First-principles data

monoclinic Ti$_{2}$O$_{3}$ (No. 8) / r²SCAN+U / hole mass (along b) 3.3 m_e / hole mass (at 25° from [101]) 8.1 m_e / hole mass (at 24° from [10−1]) 44 m_e
trigonal K$_{2}$LiRhCl$_{6}$ (No. 164) / r²SCAN+rVV10 / hole mass (in the ab plane) 4.2 m_e / hole mass (along c) 2.8 m_e